First-principles data

Nb3VS6 (P6322); r2SCAN; largest on-site spin moment (sphere-integrated): 1.80 μ_B; average spin splitting within 1 eV below the valence band maximum: 0.004 eV; mean spin splitting ⟨ΔE_s⟩ of the empty bands (lowest 1 eV): 0.007 eV; maximum spin polarisation of the current: 0.0 %; ΔE (lowest non-altermagnetic order minus lowest altermagnetic order): 1.4 meV per magnetic atom
MoPt₉Al₂ (P4/mmm); r2SCAN; largest on-site spin moment (sphere-integrated): 0.77 μ_B
CuHgF4 (I4/mcm); r²SCAN+U; largest on-site spin moment (sphere-integrated): 0.79 μ_B; ΔE (lowest non-altermagnetic order minus lowest altermagnetic order): -1.1 meV per magnetic atom
CaLaCoNbO₆ (Pc); r²SCAN+U; largest on-site spin moment (sphere-integrated): 2.62 μ_B; ΔE (lowest non-altermagnetic order minus lowest altermagnetic order): -5.1 meV per magnetic atom
Cr₅Mn (C2/m); r2SCAN; largest on-site spin moment (sphere-integrated): 3.49 μ_B
Sc₂MnPtC (P4/mmm); r2SCAN; largest on-site spin moment (sphere-integrated): 2.86 μ_B
MnPd₄Al₅ (P4/mmm); r2SCAN; largest on-site spin moment (sphere-integrated): 3.33 μ_B
BaMn2PN (Cmcm); r2SCAN; largest on-site spin moment (sphere-integrated): 3.32 μ_B; ΔE (lowest non-altermagnetic order minus lowest altermagnetic order): -152 meV per magnetic atom
UPdGe (Pnma); r2SCAN; largest on-site spin moment (sphere-integrated): 2.38 μ_B; ΔE (lowest non-altermagnetic order minus lowest altermagnetic order): -120 meV per magnetic atom
La₂Fe₂P₂N (C2/m); r2SCAN; largest on-site spin moment (sphere-integrated): 2.34 μ_B
MnF₄ (manganese(IV) fluoride) (Cmce); r²SCAN+U+rVV10; largest on-site spin moment (sphere-integrated): 2.35 μ_B; average spin splitting within 1 eV below the valence band maximum: 0.019 eV; mean spin splitting ⟨ΔE_s⟩ of the empty bands (lowest 1 eV): 0.002 eV; ΔE (lowest non-altermagnetic order minus lowest altermagnetic order): -0.1 meV per magnetic atom
Cu₂MnSnTe₂S₂ (C2); r2SCAN; largest on-site spin moment (sphere-integrated): 4.16 μ_B